Crystal; Symmetry; Functional; Result
LiSmO₂; P2₁/c; r2SCAN; "electron Frohlich coupling 3.62; electron polaron binding 263 meV; hole Frohlich coupling 3.63; hole polaron binding 264 meV; mean longitudinal polar phonon 69 meV"
half-Heusler FeTiTe; -; r2SCAN; "electron Frohlich coupling 0.349; electron polaron binding 16 meV; electron polaron mass 0.75 m_e; hole Frohlich coupling 0.451; hole polaron binding 20 meV; hole polaron mass 1.3 m_e"